First-principles data

Within PET-OMAD-S (machine-learned potential), Pt3SnO8 (C2/m) is found to have a mean linear thermal expansion coefficient at 300 K of 7.131 10⁻⁶/K, a mean Grüneisen parameter at 300 K of 1.556, a heat capacity at constant pressure at 300 K of 219.8 J/(mol K) and an entropy at 298.15 K of 212.6 J/(mol K).
Within PBEsol+DMFT, Sn2FeCa (Cmcm) is found to have an electronic heat capacity coefficient γ of 43.00 mJ/(mol K²).
Within r2SCAN, Ga3Mg4La (P4/mmm) is found to have an energy above hull of 0.0 meV/atom, a cohesive energy of 2.80 eV/atom, a states at Fermi level of 0.33 per eV per atom, an unenhanced Sommerfeld coefficient of 6.24 mJ/(mol K²) and a density of 4.10 g/cm³.
Within r2SCAN, harmonic, at constant volume, Ag6GeO8S (I4_1/amd) is found to have a harmonic heat capacity at 298 K by r2SCAN of 314 J/(mol K).
Cu2RhMg (P4/mmm) was studied in r2SCAN, where its energy above hull equals 46 meV/atom, its cohesive energy equals 3.92 eV/atom, its states at Fermi level equals 0.53 per eV per atom, its unenhanced Sommerfeld coefficient equals 5.00 mJ/(mol K²) and its density equals 7.98 g/cm³.
CsGa3Se2O6F6 (P6_3mc) was studied in r2SCAN, where its isochoric heat capacity (50 K) equals 76 J/(mol K), its isochoric heat capacity (100 K) equals 167 J/(mol K), its isochoric heat capacity (200 K) equals 292 J/(mol K), its isochoric heat capacity (298 K) equals 355 J/(mol K), its isochoric heat capacity (600 K) equals 419 J/(mol K) and its isochoric heat capacity (1000 K) equals 437 J/(mol K).
BiLa4NSe2 (Cmcm) was studied in r2SCAN+rVV10, where its energy above hull equals 82 meV/atom, its cohesive energy equals 5.52 eV/atom, its states at Fermi level equals 0.56 per eV per atom, its unenhanced Sommerfeld coefficient equals 10.48 mJ/(mol K²), its density equals 6.70 g/cm³ and its formation energy with spin-orbit coupling equals -1.811 eV/atom.
Sn3Mg4 (Immm) was studied in r2SCAN, where its energy above hull equals 138 meV/atom, its cohesive energy equals 2.46 eV/atom, its states at Fermi level equals 0.35 per eV per atom, its unenhanced Sommerfeld coefficient equals 5.81 mJ/(mol K²), its density equals 4.62 g/cm³ and its formation energy with spin-orbit coupling equals -0.085 eV/atom.
Within r2SCAN, TbBi2O4Cl (P4/mmm) is found to have a vibrational entropy (50 K) of 24.0 J/(mol K), a vibrational entropy (100 K) of 72.8 J/(mol K), a vibrational entropy (200 K) of 156.0 J/(mol K), a vibrational entropy (298 K) of 219.2 J/(mol K), a vibrational entropy (600 K) of 347.2 J/(mol K) and a vibrational entropy (1000 K) of 446.4 J/(mol K).
Within r2SCAN, GaRhCoZr (F-43m) is found to have an energy above hull of 10 meV/atom, a cohesive energy of 5.35 eV/atom, a states at Fermi level of 0.30 per eV per atom, an unenhanced Sommerfeld coefficient of 2.80 mJ/(mol K²) and a density of 9.01 g/cm³.
Pd2AsSe (P2_1/c) was studied in r2SCAN, where its energy above hull equals 50 meV/atom, its cohesive energy equals 3.73 eV/atom, its states at Fermi level equals 0.46 per eV per atom, its unenhanced Sommerfeld coefficient equals 4.36 mJ/(mol K²) and its density equals 8.38 g/cm³.
Within PBEsol+DMFT, CuCo3Ta2 (R-3m) is found to have an electronic heat capacity coefficient γ of 14.130 mJ/(mol K²).
Within r2SCAN, PdSr2H6 (I4/mmm) is found to have an energy above hull of 13 meV/atom, a cohesive energy of 2.98 eV/atom, a states at Fermi level of 0.07 per eV per atom, an unenhanced Sommerfeld coefficient of 1.44 mJ/(mol K²) and a density of 4.58 g/cm³.
SnFeRuZr (P-43m) was studied in PBEsol+DMFT, where its electronic heat capacity coefficient γ equals 2.200 mJ/(mol K²).
Ru5Ta4Zr (P4/mmm) was studied in r2SCAN, where its energy above hull equals 63 meV/atom, its cohesive energy equals 7.32 eV/atom, its states at Fermi level equals 0.72 per eV per atom, its unenhanced Sommerfeld coefficient equals 17.0 mJ/(mol K²), its density equals 13.58 g/cm³ and its formation energy with spin-orbit coupling equals -0.432 eV/atom.
Within r2SCAN+U+rVV10, Mn3NaK4Br12 (Im-3m) is found to have an energy above hull of 64 meV/atom, a states at Fermi level of 0.24 per eV per atom, an unenhanced Sommerfeld coefficient of 11.4 mJ/(mol K²) and a density of 3.60 g/cm³.